First-principles data

Calculations on FeNiSb4 (P2/m, no. 10) with r²SCAN yield a Fe 3d PDOS per atom integrated over occupied states of 7.0, a mean energy of the filled iron 3d states measured from the Fermi level of -1.95 eV, a Ni 3d PDOS per atom integrated over occupied states of 8.9, a mean energy of the filled nickel 3d states measured from the Fermi level of -2.50 eV, a Sb 5s PDOS per atom integrated over occupied states of 1.7 and a mean energy of the filled antimony 5s states measured from the Fermi level of -9.47 eV.
Calculations on ordered Rb0.5K0.5BH4 (R-3m, no. 166) with r²SCAN yield a H 1s PDOS per atom integrated over occupied states of 1.0 and a centre of gravity of the occupied H 1s states with respect to the top of the valence band of -1.64 eV.
With r2SCAN+U, we obtain for MnFe2F6 (P4_2/mnm, no. 136) a Mn 3d PDOS per atom integrated over occupied states of 5.1, a centre of gravity of the occupied Mn 3d states with respect to the top of the valence band of -2.60 eV, a Fe 3d PDOS per atom integrated over occupied states of 6.1, a centre of gravity of the occupied Fe 3d states with respect to the top of the valence band of -3.29 eV, a F 2p PDOS per atom integrated over occupied states of 5.7 and a centre of gravity of the occupied F 2p states with respect to the top of the valence band of -5.43 eV.
With r²SCAN, we obtain for Ti5Ir4Ga (P4/mmm, no. 123) a Ga 4p PDOS per atom integrated over occupied states of 2.5 and a mean energy of the filled gallium 4p states measured from the Fermi level of -3.53 eV.
With r²SCAN, we obtain for La3PtIn (P2_1/m, no. 11) an In 5s PDOS per atom integrated over occupied states of 1.2, a mean energy of the filled indium 5s states measured from the Fermi level of -5.24 eV, an In 5p PDOS per atom integrated over occupied states of 2.1 and a mean energy of the filled indium 5p states measured from the Fermi level of -1.50 eV.
With r²SCAN, we obtain for Y2Cu (Pnma) an Y 4d PDOS per atom integrated over occupied states of 2.2, a mean energy of the filled yttrium 4d states measured from the Fermi level of -1.33 eV, a Cu 3d PDOS per atom integrated over occupied states of 9.6 and a mean energy of the filled copper 3d states measured from the Fermi level of -3.20 eV.
Calculations on GaPuF6 (Fm-3m, no. 225) with r2SCAN+U yield a Ga 4s PDOS per atom integrated over occupied states of 0.4, a centre of gravity of the occupied Ga 4s states with respect to the top of the valence band of -8.78 eV, a Ga 4p PDOS per atom integrated over occupied states of 0.5, a centre of gravity of the occupied Ga 4p states with respect to the top of the valence band of -6.86 eV, a Pu 6d PDOS per atom integrated over occupied states of 0.8 and a centre of gravity of the occupied Pu 6d states with respect to the top of the valence band of -5.64 eV.
With r2SCAN+U, we obtain for Ba3CrU2O9 (Cm, no. 8) a Ba 5p PDOS per atom integrated over occupied states of 5.9, a centre of gravity of the occupied Ba 5p states with respect to the top of the valence band of -13.76 eV, a Cr 3d PDOS per atom integrated over occupied states of 4.0, a centre of gravity of the occupied Cr 3d states with respect to the top of the valence band of -3.72 eV, a U 6d PDOS per atom integrated over occupied states of 1.6 and a centre of gravity of the occupied U 6d states with respect to the top of the valence band of -5.44 eV.
Calculations on C10H9NO (P21) with r2SCAN+rVV10 yield a N 2p PDOS per atom integrated over occupied states of 3.5 and a centre of gravity of the occupied N 2p states with respect to the top of the valence band of -2.50 eV.
With r²SCAN, we obtain for YAg3Ga (Pmmn, no. 59) an Y 4d PDOS per atom integrated over occupied states of 2.2, a mean energy of the filled yttrium 4d states measured from the Fermi level of -2.37 eV, an Ag 4d PDOS per atom integrated over occupied states of 9.8, a mean energy of the filled silver 4d states measured from the Fermi level of -5.15 eV, a Ga 4s PDOS per atom integrated over occupied states of 1.4 and a mean energy of the filled gallium 4s states measured from the Fermi level of -6.62 eV.
With r²SCAN, we obtain for Nb2RhIr5 (Pbam) a Nb 4d PDOS per atom integrated over occupied states of 4.1, a mean energy of the filled niobium 4d states measured from the Fermi level of -3.72 eV, a Rh 4d PDOS per atom integrated over occupied states of 8.2, a mean energy of the filled rhodium 4d states measured from the Fermi level of -3.24 eV, an Ir 5d PDOS per atom integrated over occupied states of 7.8 and a mean energy of the filled iridium 5d states measured from the Fermi level of -3.59 eV.
Calculations on BiGaAl2Se6 (C2/c, no. 15) with r2SCAN+rVV10 yield an Al 3p PDOS per atom integrated over occupied states of 1.7, a Se 4p PDOS per atom integrated over occupied states of 4.5 and a centre of gravity of the occupied Se 4p states with respect to the top of the valence band of -2.35 eV.
Calculations on Ba2Cd2O2TeS (P3m1) with r2SCAN+rVV10 yield a Te 5s PDOS per atom integrated over occupied states of 1.9, a centre of gravity of the occupied Te 5s states with respect to the top of the valence band of -10.66 eV, a Te 5p PDOS per atom integrated over occupied states of 5.2, a centre of gravity of the occupied Te 5p states with respect to the top of the valence band of -1.96 eV, a S 3p PDOS per atom integrated over occupied states of 5.2 and a centre of gravity of the occupied S 3p states with respect to the top of the valence band of -2.77 eV.
Calculations on ReTe2Cl4 (I-4, no. 82) with r2SCAN+rVV10 yield a Cl 3p PDOS per atom integrated over occupied states of 5.4 and a centre of gravity of the occupied Cl 3p states with respect to the top of the valence band of -2.58 eV.
With r2SCAN+rVV10, we obtain for K4AsBr (I41/amd) a Br 4p PDOS per atom integrated over occupied states of 5.8 and a centre of gravity of the occupied Br 4p states with respect to the top of the valence band of -4.68 eV.
Calculations on Pd3CuTe (P2_1/m, no. 11) with r²SCAN yield a Te 5p PDOS per atom integrated over occupied states of 4.0 and a mean energy of the filled tellurium 5p states measured from the Fermi level of -5.24 eV.